{"compound": "orthorhombic Rh5Sb", "space_group": "Cmmm", "method": "DFT-r2SCAN", "second-order elastic constant C44 [GPa]": 135, "second-order elastic constant C55 [GPa]": 127, "second-order elastic constant C66 [GPa]": 114}
{"compound": "triclinic Tl2Te3O7", "space_group": "P-1", "method": "DFT-r2SCAN", "second-order elastic constant C45 [GPa]": -2.2, "second-order elastic constant C46 [GPa]": -0.8, "second-order elastic constant C56 [GPa]": 4.8}
{"compound": "Ba2YScS5", "space_group": "Cmc21", "method": "r2SCAN+rVV10", "second-order elastic constant C44 [GPa]": 31.2, "second-order elastic constant C55 [GPa]": 28.3, "second-order elastic constant C66 [GPa]": 33.4}
{"compound": "orthorhombic Gd2GeO5", "space_group": "Pnma", "method": "DFT-r2SCAN", "second-order elastic constant C11 [GPa]": 209, "second-order elastic constant C12 [GPa]": 95.9, "second-order elastic constant C13 [GPa]": 101, "second-order elastic constant C22 [GPa]": 246, "second-order elastic constant C23 [GPa]": 126, "second-order elastic constant C33 [GPa]": 220}
{"compound": "tetragonal Au2AgMg", "space_group": "I-4m2", "method": "DFT-r2SCAN", "second-order elastic constant C11 [GPa]": 140, "second-order elastic constant C12 [GPa]": 100, "second-order elastic constant C13 [GPa]": 100, "second-order elastic constant C33 [GPa]": 142, "second-order elastic constant C44 [GPa]": 46.2, "second-order elastic constant C66 [GPa]": 48.6}
{"compound": "tetragonal ZnMn2Ge", "space_group": "P4/mmm", "method": "DFT-r2SCAN", "second-order elastic constant C11 [GPa]": 183, "second-order elastic constant C12 [GPa]": 53.4, "second-order elastic constant C13 [GPa]": 59.7, "second-order elastic constant C33 [GPa]": 158, "second-order elastic constant C44 [GPa]": 76.6, "second-order elastic constant C66 [GPa]": 63.5}
{"compound": "orthorhombic Au5CaGe2", "space_group": "Immm", "method": "DFT-r2SCAN", "remark": "elastically unstable", "second-order elastic constant C44 [GPa]": -14.5, "second-order elastic constant C55 [GPa]": -5.1, "second-order elastic constant C66 [GPa]": 15.5}
{"compound": "Ag(NO3)2", "space_group": "C2/c", "method": "r2SCAN+rVV10", "second-order elastic constant C44 [GPa]": 3.4, "second-order elastic constant C55 [GPa]": 4.2, "second-order elastic constant C66 [GPa]": 28.2, "second-order elastic constant C15 [GPa]": 1.4, "second-order elastic constant C25 [GPa]": 3.3, "second-order elastic constant C35 [GPa]": -4.7}